DFT results

Formula, Space group, System, Functional, Remark, Result
Zr9C6As4, C2/m, -, r²SCAN, -, formation energy per atom -0.99 eV/atom
ZnSiBiSb, R3m, -, r2SCAN+rVV10, -, computed bandgap 0.00 eV
Cu6FeSnS8, F-43m, -, r2SCAN with spin–orbit coupling, -, orbital moment μL of Cu for spins parallel to the a axis 0.017 μB; orbital moment μL of Fe for spins parallel to the a axis 0.032 μB
CsBSe2, C2/c, -, r2SCAN+rVV10, -, average electron effective mass 0.71 m0
wurtzite GaN, P63mc, "Tm atom occupying a Ga lattice site, Δμ at the growth limit of lowest defect ΔHf", r2SCAN with HSE06 band edges, -, E_form at the VBM (q = 0) 1.52 eV
LaAl2SnSi, Cmcm, -, mBEEF, -, cell volume per atom 21.9 Å3/atom
Y3Cu3Sb4, I-43d, Mg atom occupying a Cu lattice site, HSE06, -, transition level ε(+/0) measured from the VBM 0.63 eV; transition level ε(+/0) measured down from the CBM 0.00 eV
Cd5Hg2S6Se, Imm2, -, r2SCAN-L, -, average electron effective mass 0.09 m0
InGeS3, C2/m, electron transport, r2SCAN with spin–orbit coupling, "The undoped crystal's own electrons and holes change the coefficient by 10 μV/K or more up to 10¹⁸ per cm³ at 900 K, and the second set's often at heavier doping and lower temperature too. Those values hang on the gap, and on giving electrons and holes the same relaxation time. r2SCAN usually makes a gap too narrow. HSE06 gives these bands a gap of 1.41 eV", maximum power factor per unit relaxation time (PF/τ) at 300 K 8.7 ×10¹⁰ W/(m K² s); maximum power factor per unit relaxation time (PF/τ) at 600 K 23 ×10¹⁰ W/(m K² s); maximum power factor per unit relaxation time (PF/τ) at 900 K 36 ×10¹⁰ W/(m K² s)
ordered Cd0.75Zn0.25Pt, I4/mmm, -, PET-OMAD-S (machine-learned potential), -, softest optical mode frequency at q = 0 (negative if unstable) 68.63 1/cm
Zn4(P2S6)3, C2/m, -, r2SCAN with spin–orbit coupling, -, intrinsic S at 900 K 354 μV K⁻¹
LiPt(SO4)2, C2/m, -, r²SCAN, -, distance to the convex hull 38 meV/atom; cohesive energy (E_coh) 4.29 eV/atom; crystal density 4.69 g/cm3; energy of formation including the spin-orbit interaction -1.302 eV/atom
C14H18Ag2Br4N2, P21/c, -, r2SCAN+rVV10, -, EFG tensor eigenvalue Vzz for Ag -2.62 ×10²¹ V/m²; EFG asymmetry (Ag) 0.34; EFG tensor eigenvalue Vzz for N -1.66 ×10²¹ V/m²; EFG asymmetry (N) 0.20; absolute value of the nuclear quadrupole coupling constant of nitrogen 0.821 MHz; frequency of the uppermost N NQR line 0.657 MHz
tetragonal CuMnAs(110)/hexagonal TaB2(0001), -, -, r2SCAN+rVV10, -, interface separation energy 3.56 J m⁻²; shortest nearest-neighbor distance across the interface 2.59 angstrom; contact potential difference Φ(film) − Φ(substrate) -0.77 eV
Cs3Rb3ZnF8, R-3m, -, r²SCAN, -, 5p-projected electron count per Cs site in the occupied bands 5.9; band center ε_5p − E_VBM of occupied Cs states -5.98 eV; 4p-projected electron count per Rb site in the occupied bands 6.0; band center ε_4p − E_VBM of occupied Rb states -8.23 eV; 3d-projected electron count per Zn site in the occupied bands 10; band center ε_3d − E_VBM of occupied Zn states -2.54 eV
Pnma LaYO3(100) on Fd-3m ZnCr2O4(110), -, -, r2SCAN+rVV10 with HSE06 band edges, -, barrier height for holes going from the film to the substrate -1.41 eV; barrier height for electrons going from the substrate to the film 0.686 eV